With DFT-r2SCAN, we obtain for Ba2H3In3Sn3Sr (space group R3) a unit cell volume (hexagonal axes) of 943.2 Å³ and a number of formula units Z of 3.
Calculations on iron sesquioxide (space group P-6m2) with r2SCAN+U yield a unit cell volume of 328.8 Å³ and a number of atoms in the cell of 20.
With CHGNet 0.3.0 (machine-learned potential), we obtain for La2ScAlO6 (lanthanum scandium aluminum oxide) (space group P4/mmm) a cell volume V (10 atoms) of 123.6 Å³ and a volume per atom of 12.36 Å³.
Calculations on intermetallic PdAuIn2 (space group Immm) with optPBE-vdW yield a volume of the conventional unit cell (Z = 2) of 158.2 Å³.
Calculations on MgZn3Po4 (space group P-43m) with DFT-r2SCAN yield a cell volume (8 atoms) of 263.6 Å³.
Calculations on LuN (space group Fm-3m) with DFT-HSE06 yield a unit cell volume (Z = 4) of 107.7 Å³.
With r2SCAN+rVV10, we obtain for VPt2Sb3 (vanadium platinum antimonide) (space group R-3c) a conventional cell volume (hexagonal axes) of 745.6 Å³ and a number of formula units Z of 6.
Calculations on InGaMgO4 (indium gallium magnesium oxide) (space group R3m) with MACE-MPA-0+D3(BJ) (machine-learned potential) yield a conventional cell volume (hexagonal axes, Z = 3) of 248.6 Å³.